DFT results

1. RbAlIn2I6 in R3: HISS unit cell volume (hexagonal axes) 1348 Å³, number of formula units Z 3, volume per atom 44.93 Å³
2. Al2GeSe in I-42d, tetragonal: hybrid DFT (HSE06) unit cell volume (Z = 4) 379.8 Å³
3. Rb2N3I in P4/mbm, tetragonal: PET-MAD-S 1.6 (machine-learned potential) cell volume V 319.1 Å³, number of atoms in the cell 12
4. Al2GaN2As in I-4m2, tetragonal: PET-OMat-S (machine-learned potential) unit cell volume 173.4 Å³, number of atoms in the cell 12
5. In2MgSeSTe2 in P1, triclinic: PBE0-1/3 conventional cell volume 220.6 Å³, number of formula units Z 1
6. Hg4SSeTe2 in P3m1: Stillinger-Weber (force field) unit cell volume (16 atoms) 478.6 Å³
7. silver aluminate in I-42d, tetragonal: vdW-DF2 volume of the unit cell 219.5 Å³, number of formula units Z 4
8. Al4ZnCu in I422, tetragonal: PET-OMat-S (machine-learned potential) cell volume 186.6 Å³, number of formula units Z 2, volume per atom 15.55 Å³
9. Al2LuYO6 in P-3m1, trigonal: DFT (LDA) unit cell volume 111.1 Å³, number of formula units Z 1
10. Ba3B6Ge2O16 in P-1, triclinic: DFT-PBEsol unit-cell volume (27 atoms) 321.0 Å³
11. Ge5SSeTe3 in R3m, rhombohedral: BEEF-vdW unit cell volume (hexagonal axes) 1053 Å³, number of formula units Z 3, volume per atom 35.11 Å³
12. NiCeAs in P6_3/mmc, hexagonal: DFT-PBEsol unit cell volume (Z = 2) 111.1 Å³
13. Ga3Sr6O in Cmc2_1, orthorhombic: DFT (r2SCAN) cell volume V 1397 Å³, number of atoms in the cell 40
14. TiSnSi8C10 in Pm: GFN1-xTB (tight binding) conventional cell volume 228.0 Å³, number of atoms in the cell 20
15. SnZn2SiSbAs3 in P1, triclinic: SevenNet-l3i5 (machine-learned potential) conventional cell volume 206.5 Å³, number of formula units Z 1, volume per atom 25.81 Å³
16. HfSSe in P3m1, trigonal: rev-vdW-DF2 conventional cell volume 70.55 Å³, number of atoms in the cell 3
17. ScLiCs2Cl6 in Fm-3m, cubic: hybrid DFT (HSE06) cell volume 1106 Å³, number of atoms in the cell 40
18. PbLiCsF6 in P312, trigonal: DFT-PBEsol volume of the conventional unit cell (9 atoms) 172.0 Å³
19. chalcopyrite silver indium selenide: PBE+D3 unit cell volume 446.3 Å³, number of atoms in the cell 16, volume per atom 27.89 Å³
20. MgCuO2 in P4/mmm: PBE+D3(BJ) volume of the unit cell (4 atoms) 40.07 Å³
21. GePb3C3Sn in Pm, monoclinic: DFT-PBE cell volume (8 atoms) 180.2 Å³, volume per atom 22.52 Å³
22. NaTlSe2 in R3m: PET-OMat-S (machine-learned potential) unit cell volume (hexagonal axes, Z = 3) 322.4 Å³
23. CsCO3 in R-3c, rhombohedral: SevenNet-0 (machine-learned potential) volume of the conventional unit cell (hexagonal axes) 721.6 Å³, number of formula units Z 6
24. Cr3ZnNa4O8 in R-3m, rhombohedral: r2SCAN+U cell volume V (hexagonal axes, 48 atoms) 491.5 Å³